DFT results

Formula; Symmetry; System; Functional; Remark; Scalar surface stress ½ Tr f (positive if tensile) [N/m]
(10-11)-oriented Cr6C2N surface; No. 162; top layer Cr, then Cr and C; DFT (r2SCAN); -; 0.6
(010)-oriented Au2SrSiTe4 surface; No. 23; top layer AuTe2, then SrSi; r²SCAN+rVV10; -; 1.2
(001)-oriented WMgO4 surface; No. 13; top layer O, then O and MgW; DFT (r2SCAN); -; 1.2
(101)-oriented Pd2SrAs2 surface; No. 139; top layer half a layer of Sr, then Pd; DFT (r2SCAN); -; 0.9
Sm2OS2; P21/c; (001) surface, ending in S over S and O; DFT (r2SCAN); 4f levels left out; 0.4
C18H30CdN4O6S2; P-1; (001) surface, ending in H over 2 H, OH, H and C2H2; r²SCAN+rVV10; -; 0.1
(01-12)-oriented Ti2HfC2 surface; No. 166; top layer Ti, then C; DFT (r2SCAN); -; 1.8
(100)-oriented Rh5Ti3 surface; No. 55; top layer Rh, then Ti; DFT (r2SCAN); -; 1.9
(101)-oriented SnCu3F8 surface; No. 21; top layer F (out of CuF2), then CuF (out of CuF2) and CuSnF4; DFT (r2SCAN); -; 0.5
(010)-oriented Ca5As4P4 surface; No. 12; top layer Ca, then CaAs2; DFT (r2SCAN); -; 0.3
(210)-oriented CuHfSi surface; No. 62; top layer Si, then Hf; DFT (r2SCAN); -; 2.3
PuS; R-3m; (10-11) surface, ending in half a plane of S over Pu; DFT (r2SCAN); -; 0.1
(100)-oriented Nb5Sb4 surface; No. 87; top layer Sb, then Nb; DFT (r2SCAN); -; 0.7
(011)-oriented Ti4ScN5 surface; No. 71; top layer half a layer of N, then Ti, N, Ti, N and Sc; DFT (r2SCAN); -; 0.4
(001)-oriented SnAuNb2 surface; No. 139; top layer half a layer of AuSn, then 2 Nb; DFT (r2SCAN); -; 2.2
Sc2Mo3Ge4; Pnma; (100) surface, ending in 2 Sc over Ge; DFT (r2SCAN); -; 2.5